Crystal & Symmetry & System & Method & Remark & Result \\
\hline
C$_4$Si$_3$Ti & P3m1 & - & PBEsol+DMFT & - & largest screened d-shell local moment in the paramagnetic phase 0.056 μB; largest equal-time local magnetic moment of any d shell 1.468 μB \\
FeMnNi$_4$Pt$_2$ & P$\bar{4}$m2 & - & PBEsol+DMFT & - & largest screened d-shell local moment in the paramagnetic phase 3.635 μB; largest equal-time local magnetic moment of any d shell 3.787 μB \\
CrRu2Pb & R-3m & on the lattice of CrRu2Sn & PBEsol+DMFT & - & largest screened d-shell local moment in the paramagnetic phase 2.721 μB; largest equal-time local magnetic moment of any d shell 3.098 μB \\
FeAgO4 & I-4 & -0.8% biaxial strain in the (100) plane & PBEsol+DMFT & - & largest screened d-shell local moment in the paramagnetic phase 0.830 μB; largest equal-time local magnetic moment of any d shell 1.870 μB \\
TiTaGaC & P-3m1 & - & PBEsol+DMFT & - & largest screened d-shell local moment in the paramagnetic phase 0.072 μB; largest equal-time local magnetic moment of any d shell 1.555 μB; ratio of the quasiparticle effective mass to the band mass 1.043 \\
Fe$_3$Li$_4$NbO$_{12}$ & P2 & neutral $\mathrm{Li_{Fe}}$ (site 3 of 3), supercell size: 40 atoms & PBEsol+DMFT & not the ground state & largest screened d-shell local moment in the paramagnetic phase 2.848 μB; largest equal-time local magnetic moment of any d shell 3.111 μB \\
Fe5Pt4Pd & Pmmm & at 4 GPa & PBEsol+DMFT & - & largest screened d-shell local moment in the paramagnetic phase 2.601 μB; largest equal-time local magnetic moment of any d shell 2.818 μB \\
titanium diselenide & R$\bar{3}$m & external pressure of 4 GPa & PBEsol+DMFT & - & largest screened d-shell local moment in the paramagnetic phase 0.032 μB; largest equal-time local magnetic moment of any d shell 1.485 μB; ratio of the quasiparticle effective mass to the band mass 1.080 \\